Simulation summary

We ran r²SCAN + SOC on Pb<sub>3</sub>Mn<sub>5</sub>V<sub>2</sub>O<sub>16</sub> (space group P-3m1) and found that its spin-only saturation magnetization μ₀M_s is 0.68 T. We ran r²SCAN + SOC on MnCoRh2 (space group P4/mmm) and found that its spin-only saturation magnetization μ₀M_s is 1.75 T.